intermetallic Sr₄Au₃In [Pmm2] / r2SCAN / daylight transmission at 10 nm thickness: 52 % / hyperbolic spectral bandwidth Δ(ħω): 0.00 eV / mean imaginary part of the interband dielectric function from 800 to 2500 nm: 32
yttrium scandium sulfide Y₂Sc₃S₆ [C2/m] / r2SCAN / daylight transmission at 10 nm thickness: 86 % / hyperbolic spectral bandwidth Δ(ħω): 0.00 eV / mean imaginary part of the interband dielectric function from 800 to 2500 nm: 8.6
scandium hafnium nitride ScHf₄N₅ [R3̄m] / r2SCAN / daylight transmission at 10 nm thickness: 70 % / hyperbolic spectral bandwidth Δ(ħω): 0.00 eV / mean imaginary part of the interband dielectric function from 800 to 2500 nm: 17
molybdenum monoarsenide [P6̄m2] / r2SCAN / daylight transmission at 10 nm thickness: 24 % / hyperbolic spectral bandwidth Δ(ħω): 0.00 eV / mean imaginary part of the interband dielectric function from 800 to 2500 nm: 9.5
Y2PTe [R3m] / r²SCAN+rVV10 / daylight transmission at 10 nm thickness: 44 % / hyperbolic spectral bandwidth Δ(ħω): 0.60 eV / mean imaginary part of the interband dielectric function from 800 to 2500 nm: 1.6
C₁₀H₄AgN₂S₈ [Pnnm] / r²SCAN+rVV10 / daylight transmission at 10 nm thickness: 92 % / hyperbolic spectral bandwidth Δ(ħω): 0.29 eV / mean imaginary part of the interband dielectric function from 800 to 2500 nm: 2.4
PSe₃Y₄ [I4/mmm] / r2SCAN / daylight transmission at 10 nm thickness: 84 % / hyperbolic spectral bandwidth Δ(ħω): 0.00 eV / mean imaginary part of the interband dielectric function from 800 to 2500 nm: 16
strontium palladium antimonide SrPd₂Sb [R3̄m] / r2SCAN / daylight transmission at 10 nm thickness: 48 % / hyperbolic spectral bandwidth Δ(ħω): 0.46 eV / mean imaginary part of the interband dielectric function from 800 to 2500 nm: 12
barium lanthanum iodide BaLaI₄ [C2/c] / r²SCAN+rVV10 / daylight transmission at 10 nm thickness: 89 % / hyperbolic spectral bandwidth Δ(ħω): 0.65 eV / mean imaginary part of the interband dielectric function from 800 to 2500 nm: 1.2
intermetallic Sr₆Ag₅Zn [Cmmm] / r2SCAN / daylight transmission at 10 nm thickness: 46 % / hyperbolic spectral bandwidth Δ(ħω): 0.00 eV / mean imaginary part of the interband dielectric function from 800 to 2500 nm: 7.2